Simulation summary

Formula	Symmetry	Method	Result
RbNiInCl6	P312, no. 149	HSE	unit-cell volume (9 atoms) 267.7 Å³; volume per atom 29.74 Å³
Ac2NiCoO6	R-3, no. 148	HSE	cell volume V (hexagonal axes) 355.2 Å³; number of atoms in the cell 30; volume per atom 11.84 Å³
Y2TaNbO8	C2, no. 5	SevenNet-0 (machine-learned potential)	volume of the unit cell 305.0 Å³; number of formula units Z 2
Y3Au4	R-3	GGA-PBEsol	unit cell volume (hexagonal axes, 42 atoms) 910.0 Å³
AgAuPbO2	C2/c, no. 15	BEEF-vdW	volume of the unit cell 387.4 Å³; number of formula units Z 4
MoZn7	Fm-3m	r²SCAN	unit-cell volume (Z = 4) 458.8 Å³; volume per atom 14.34 Å³
Ca6SnGeO2	P4/mmm, no. 123	GGA-PBEsol	cell volume 210.6 Å³; number of atoms in the cell 10; volume per atom 21.06 Å³
Sr2CaO3	P-3m1, no. 164	GGA-PBE	cell volume V 98.68 Å³; number of atoms in the cell 6
CaCuIn5	P4/mmm, no. 123	r²SCAN	volume of the unit cell (Z = 1) 165.1 Å³
BaZnGe2O6	R-3, no. 148	WC	conventional cell volume (hexagonal axes) 430.6 Å³; number of formula units Z 3
Ag2In2Te3Se	Pc	GGA-PBEsol	volume of the conventional unit cell 500.9 Å³; number of formula units Z 2; volume per atom 31.30 Å³
fluorite-type LuH2	Fm-3m	r2SCAN+rVV10	volume of the unit cell (Z = 4) 123.2 Å³
Hf2ZnAl3	R-3m, no. 166	LDA	volume of the unit cell (hexagonal axes, Z = 3) 290.9 Å³; volume per atom 16.16 Å³
CsOsTaO6	Imma, no. 74	r²SCAN	volume of the unit cell (Z = 4) 552.2 Å³
Li5Cu2Fe5O12	C2	r2SCAN+U	unit cell volume 444.0 Å³; number of atoms in the cell 48
Rh6SbTe15	R3, no. 146	r²SCAN	conventional cell volume (hexagonal axes, Z = 3) 1651 Å³
Cu2InBSe4	Ama2, no. 40	PET-OMat-S (machine-learned potential)	unit cell volume 676.7 Å³; number of formula units Z 4
Na4AgCl5	R-3m, no. 166	HSE	conventional cell volume (hexagonal axes) 674.4 Å³; number of formula units Z 3
Ca2Pd2Pb	Fdd2, no. 43	r²SCAN	conventional cell volume 946.4 Å³; number of atoms in the cell 40
La3P2	P-3m1, no. 164	r2SCAN+rVV10	conventional cell volume 158.9 Å³; number of formula units Z 1
FeCoPtNi	R3m, no. 160	EAM (force field)	conventional cell volume (hexagonal axes, 12 atoms) 143.3 Å³; volume per atom 11.94 Å³
In5P4Sb	I-4, no. 82	r²SCAN	conventional cell volume 547.8 Å³; number of formula units Z 2
thortveitite-type manganous pyrophosphate	-	r2SCAN+U	unit cell volume (22 atoms) 253.7 Å³
Ir6LiAl5	Cmmm, no. 65	r²SCAN	volume of the unit cell 316.1 Å³; number of formula units Z 2